Simulation summary

NiGe3P4 (I-42m) | r2SCAN meta-GGA | mean Bader effective charge QB of Ni: 0.05 e | mean Bader effective charge QB of Ge: 0.68 e | mean Bader effective charge QB of P: -0.52 e
ZrCuSiP (P4/nmm) | r2SCAN meta-GGA | mean Bader effective charge QB of Zr: 1.64 e | mean Bader effective charge QB of Cu: 0.17 e | mean Bader effective charge QB of Si: -0.60 e | mean Bader effective charge QB of P: -1.20 e
CaPd2Sn2 (P4/nmm) | r2SCAN meta-GGA | mean Bader effective charge QB of Ca: 1.46 e | mean Bader effective charge QB of Pd: -0.91 e | mean Bader effective charge QB of Sn: 0.18 e
Ca2RhIn6 (P-3m1) | r2SCAN meta-GGA | mean Bader effective charge QB of Ca: 1.37 e | mean Bader effective charge QB of Rh: -1.01 e | mean Bader effective charge QB of In: -0.29 e
ordered Ti5Ge1.5Si1.5 (P-62m) | r2SCAN meta-GGA | mean Bader effective charge QB of Ti: 1.12 e | mean Bader effective charge QB of Ge: -1.81 e | mean Bader effective charge QB of Si: -1.93 e
Ba3FeUSe6 (R-3c) | r2SCAN+rVV10 | mean Bader effective charge QB of Ba: 1.45 e | mean Bader effective charge QB of Fe: 1.01 e | mean Bader effective charge QB of U: 1.90 e | mean Bader effective charge QB of Se: -1.21 e
Ti2Pt9Au (P4/mmm) | r2SCAN meta-GGA | mean Bader effective charge QB of Ti: 1.70 e | mean Bader effective charge QB of Pt: -0.38 e | mean Bader effective charge QB of Au: -0.01 e
Ca5Pt (Pnma) | r2SCAN meta-GGA | mean Bader effective charge QB of Pt: -3.59 e
CaPt2SnSi (P4/nmm) | r2SCAN meta-GGA | mean Bader effective charge QB of Ca: 1.46 e | mean Bader effective charge QB of Pt: -1.49 e | mean Bader effective charge QB of Sn: 0.42 e | mean Bader effective charge QB of Si: 1.10 e
AgCu2NbSe4 (P-42m) | r2SCAN+rVV10 | mean Bader effective charge QB of Ag: 0.25 e | mean Bader effective charge QB of Cu: 0.35 e | mean Bader effective charge QB of Nb: 1.56 e | mean Bader effective charge QB of Se: -0.63 e
Sr2Rh5Zn5 (Pmmm) | r2SCAN meta-GGA | mean Bader effective charge QB of Sr: 1.38 e | mean Bader effective charge QB of Rh: -0.69 e | mean Bader effective charge QB of Zn: 0.14 e
Ti2Ta6W (P-3m1) | r2SCAN meta-GGA | mean Bader effective charge QB of Ti: 1.00 e | mean Bader effective charge QB of Ta: -0.18 e | mean Bader effective charge QB of W: -0.94 e
C4H8Li2O8 (P-1) | r2SCAN+rVV10 | mean Bader effective charge QB of Li: 0.90 e | mean Bader effective charge QB of H: 0.50 e | mean Bader effective charge QB of C: 1.13 e | mean Bader effective charge QB of O: -1.29 e
YSc2MgPd4 (R-3m) | r2SCAN meta-GGA | mean Bader effective charge QB of Y: 1.67 e | mean Bader effective charge QB of Sc: 1.59 e | mean Bader effective charge QB of Mg: 1.56 e | mean Bader effective charge QB of Pd: -1.60 e
Rh3BiTe (Pmc21) | r2SCAN meta-GGA | mean Bader effective charge QB of Rh: -0.29 e | mean Bader effective charge QB of Bi: 0.59 e | mean Bader effective charge QB of Te: 0.28 e
K2LiCaBr5 (Cmc21) | r2SCAN+rVV10 | mean Bader effective charge QB of K: 0.85 e | mean Bader effective charge QB of Li: 0.90 e | mean Bader effective charge QB of Ca: 1.56 e | mean Bader effective charge QB of Br: -0.83 e
ZnSb2F12 (zinc hexafluoroantimonate) (P-1) | r2SCAN+rVV10 | mean Bader effective charge QB of Zn: 1.58 e | mean Bader effective charge QB of Sb: 3.40 e | mean Bader effective charge QB of F: -0.70 e
ZrCrB4 (Pbam) | r2SCAN meta-GGA | mean Bader effective charge QB of Zr: 1.82 e | mean Bader effective charge QB of Cr: 0.87 e | mean Bader effective charge QB of B: -0.67 e
Sr2Zn2In3 (Cmcm) | r2SCAN meta-GGA | mean Bader effective charge QB of Sr: 1.36 e | mean Bader effective charge QB of Zn: -0.32 e | mean Bader effective charge QB of In: -0.69 e
K14Ba2O9 (P-3) | r2SCAN meta-GGA | mean Bader effective charge QB of K: 0.78 e | mean Bader effective charge QB of Ba: 1.36 e | mean Bader effective charge QB of O: -1.51 e
Th2Co2Au (Cmmm) | r2SCAN meta-GGA | mean Bader effective charge QB of Th: 1.43 e | mean Bader effective charge QB of Co: -0.85 e | mean Bader effective charge QB of Au: -1.17 e
CeIn3 (Pm-3m) | r2SCAN meta-GGA | mean Bader effective charge QB of Ce: 1.20 e | mean Bader effective charge QB of In: -0.40 e
Ca4Mg3Cu2 (C2/m) | r2SCAN meta-GGA | mean Bader effective charge QB of Ca: 1.18 e | mean Bader effective charge QB of Mg: -0.35 e | mean Bader effective charge QB of Cu: -1.84 e
W3Mo8 (C2/m) | r2SCAN meta-GGA | mean Bader effective charge QB of W: -0.13 e | mean Bader effective charge QB of Mo: 0.05 e